When TaB (space group Pnma, #62) (spin-orbit: if heavy) is calculated with Ziman's formula (on r2SCAN's electron-phonon coupling, with PBEsol's spin-orbit correction), the phonon-limited TCR at 300 K (r2SCAN, including any SOC correction) is 0.446 % per K.